Computed values

Calculations on amorphous Ti63Al24La13 oxide with r2SCAN+rVV10 (remark: a learned potential made the glass) yield a Cahill-Pohl minimum thermal conductivity at 300 K of 1.2 W/(m K), a Cahill-Pohl lower limit to the thermal conductivity at high T of 1.4 W/(m K), a longitudinal elastic wave speed of 6.33 km s⁻¹ and a vT of 3.39 km s⁻¹.
Calculations on amorphous HfSiOx (Hf:Si = 93:7) with r2SCAN+rVV10 (remark: a learned potential made the glass) yield a Cahill-Pohl minimum thermal conductivity at 300 K of 0.87 W/(m K), a Cahill-Pohl lower limit to the thermal conductivity at high T of 0.95 W/(m K), a longitudinal elastic wave speed of 4.49 km s⁻¹ and a vT of 2.34 km s⁻¹.
With r2SCAN+rVV10, we obtain for amorphous Hf0.41La0.37Sc0.22O1.7 (remark: a learned potential made the glass) a Cahill-Pohl minimum thermal conductivity at 300 K of 0.84 W/(m K), a Cahill-Pohl lower limit to the thermal conductivity at high T of 0.93 W/(m K), a longitudinal elastic wave speed of 4.86 km s⁻¹ and a vT of 2.44 km s⁻¹.
With r2SCAN+rVV10, we obtain for amorphous Al0.46Zr0.3Si0.15Hf0.09O1.77 (remark: a learned potential made the glass) a Cahill-Pohl minimum thermal conductivity at 300 K of 1.2 W/(m K), a Cahill-Pohl lower limit to the thermal conductivity at high T of 1.4 W/(m K), a longitudinal elastic wave speed of 6.24 km s⁻¹ and a vT of 3.39 km s⁻¹.